Calculated properties

Task: estimate the PBEsol result for MgCuO2 in R-3m (remark: another spin order may be lower).
Answer: magnetic moment 1.0 μB per formula unit

Task: estimate the r2SCAN+rVV10 result for cubic Zn$_{4}$SeS$_{3}$ in P$\bar{4}$3m, #215.
Answer: magnetic moment 0.00 μB per formula unit

Q: What does r2SCAN give for cubic Sr$_{3}$In in Fm$\bar{3}$m, #225?
A: The magnetic moment is 0.00 μB per formula unit.

Task: estimate the PBE result for tetragonal Pt$_{2}$ZnAl$_{2}$Si in P$\bar{4}$m2, #115.
Answer: magnetic moment 0.00 μB per formula unit

Task: estimate the r2SCAN result for monoclinic Ba$_{2}$B$_{2}$O$_{5}$ in P2$_{1}$, #4.
Answer: magnetic moment 0.00 μB per formula unit

Q: What does r2SCANh give for Ba2Cu2HfS5 in C2/m?
A: The magnetic moment is 0.00 μB per formula unit.

Task: estimate the r2SCAN result for hexagonal Ta$_{4}$Ge$_{2}$B$_{3}$ in P6$_{3}$/mcm, #193.
Answer: magnetic moment 0.00 μB per formula unit

Q: What does r2SCANh give for triclinic Mg$_{11}$InSe$_{4}$S$_{8}$ in P1, #1?
A: The magnetic moment is 0.00 μB per formula unit.

Q: What does r2SCAN give for monoclinic Cs$_{2}$PbCdSe$_{4}$ in C2, #5?
A: The magnetic moment is 0.00 μB per formula unit.

Q: What does r2SCAN+rVV10 give for rhombohedral Cd$_{2}$Al$_{2}$S$_{5}$ in R3m, #160?
A: The magnetic moment is 0.00 μB per formula unit.

Q: What does PBE give for orthorhombic Mn$_{2}$PtNi in Cmmm, #65 (remark: another spin order may be lower)?
A: The magnetic moment is 8.55 μB per formula unit.

Task: estimate the r2SCAN result for Zr7TiPd16Ga8 in Fm-3m.
Answer: magnetic moment 0.00 μB per formula unit

Task: estimate the r2SCAN result for orthorhombic Sc$_{4}$MnGe$_{8}$ in Pmm2, #25.
Answer: magnetic moment 0.00 μB per formula unit

Task: estimate the r2SCAN result for Lu2YFe3Al3 in Imma (remark: the magnetic order is undecided).
Answer: magnetic moment 5.83 μB per formula unit

Q: What does r2SCAN-L give for tetragonal Cs$_{2}$VCl$_{4}$Br$_{2}$ in I4/mmm, #139?
A: The magnetic moment is 1.00 μB per formula unit.

Q: What does r2SCAN+U give for triclinic Cs$_{2}$CuFe$_{3}$F$_{12}$ in P$\bar{1}$, #2?
A: The magnetic moment is 3.00 μB per formula unit.

Q: What does r2SCAN give for Sc2FeSi2 in P4/mbm?
A: The magnetic moment is 0.00 μB per formula unit.

Task: estimate the r2SCAN result for rhombohedral NaAgIn$_{2}$Se$_{4}$ in R$\bar{3}$m, #166.
Answer: magnetic moment 0.00 μB per formula unit

Task: estimate the r2SCAN result for Sm5Ag8In3 in Pm-3m (remark: 4f moments left out).
Answer: magnetic moment 0.00 μB per formula unit

Task: estimate the RPBE result for tetragonal MoCo in P4/mmm, #123 (remark: other calculations of this phase find no net moment).
Answer: magnetic moment 1.37 μB per formula unit

Q: What does PBE give for monoclinic NaBaBO$_{3}$ in C2/m, #12?
A: The magnetic moment is 0.00 μB per formula unit.

Task: estimate the LDA (VWN) result for trigonal FeNiSe in P$\bar{3}$m1, #164 (remark: another spin order may be lower).
Answer: magnetic moment 2.89 μB per formula unit

Task: estimate the r2SCAN+rVV10 result for rhombohedral Li$_{3}$Cd$_{2}$In$_{3}$ in R3m, #160.
Answer: magnetic moment 0.00 μB per formula unit

Task: estimate the PBEsol result for orthorhombic Zr$_{2}$TiCo$_{6}$Ge$_{3}$ in Immm, #71 (remark: another spin order may be lower).
Answer: magnetic moment 5.95 μB per formula unit